Simulation summary

HfNb3S8 (C2/m, no. 12)
functional: PBE+D3(BJ)
unit-cell volume (24 atoms): 455.0 Å³

GaAl4Sb2As3 (I-4m2)
functional: HSE06 hybrid DFT
cell volume (20 atoms): 504.8 Å³

Heusler InLuPd2 (Fm-3m, no. 225)
functional: r2SCAN meta-GGA
volume of the unit cell: 295.8 Å³
number of atoms in the cell: 16

As2CaNi (Cmcm, no. 63)
functional: r2SCAN meta-GGA
unit cell volume: 299.0 Å³
number of atoms in the cell: 16

Au4BaGa4 (I422, no. 97)
functional: r2SCAN meta-GGA
unit cell volume: 390.6 Å³
number of formula units Z: 2

Cl2Cu2Pt2Sb4Sr5 (R-3m, no. 166)
functional: r²SCAN+rVV10
cell volume (hexagonal axes, Z = 3): 1199 Å³
volume per atom: 26.65 Å³

Be2CaTe2 (R-3m, no. 166)
functional: r²SCAN+rVV10
unit cell volume (hexagonal axes, 15 atoms): 353.1 Å³

B2GdPt3 (P6/mmm, no. 191)
functional: r2SCAN meta-GGA
cell volume V (Z = 1): 84.90 Å³